Crystal & Space group & Theory & Remark & Result \\
\hline
NbMoSi & Fmmm & PET-OMAD-S (machine-learned potential) & - & unit cell volume (24 atoms) 360.9 Å³; volume per atom 15.04 Å³ \\
AgC₃ON₃ & Pbca & r2SCAN+rVV10 & - & conventional cell volume 896.6 Å³; number of atoms in the cell 64 \\
TaBeB & C2/m & r2SCAN & - & volume of the unit cell (Z = 8) 237.1 Å³ \\
Ti4Fe3RuAl8 & P-43m & AM05 & - & unit-cell volume (16 atoms) 215.1 Å³; volume per atom 13.44 Å³ \\
B1 KCl & - & PBEsol & - & cell volume 244.0 Å³; number of formula units Z 4; volume per atom 30.50 Å³ \\
La2Ni4Zn3Ge3 & P6/mmm & PBEsol & - & volume of the conventional unit cell 192.3 Å³; number of formula units Z 1 \\
VTcOF₅·4H₂O & P2₁ & r2SCAN+U+rVV10 & - & conventional cell volume 350.0 Å³; number of formula units Z 2; volume per atom 8.750 Å³ \\
Li5MnPt6 & Immm & PBEsol & not the ground state & volume of the conventional unit cell (Z = 2) 322.2 Å³ \\
alpha-NaFeO2-type NaInO2 & R-3m & PBE & - & unit-cell volume (hexagonal axes, 12 atoms) 155.8 Å³ \\
Mg3ZnTa2O9 & P3c1 & r2SCAN+rVV10 & - & volume of the unit cell 321.9 Å³; number of formula units Z 2 \\
Zr₄SiGe₃ & Pm & r2SCAN & - & volume of the conventional unit cell 148.0 Å³; number of atoms in the cell 8 \\
akimotoite (MgSiO₃) & R3̄ & rev-vdW-DF2 & - & unit-cell volume (hexagonal axes, Z = 6) 267.4 Å³; volume per atom 8.912 Å³ \\
In₂SnS₅ & P1 & r2SCAN+rVV10 & - & conventional cell volume (8 atoms) 227.8 Å³ \\
Cu₂In & Fd3̄m & PET-OMat-S (machine-learned potential) & - & unit-cell volume 362.9 Å³; number of atoms in the cell 24; volume per atom 15.12 Å³ \\
Tl₂ReF₇ & C2/c & r2SCAN & - & volume of the conventional unit cell (40 atoms) 656.0 Å³ \\
Co₂NiPt₄Au₂ & C2/m & r2SCAN & - & unit cell volume (18 atoms) 264.2 Å³; volume per atom 14.68 Å³ \\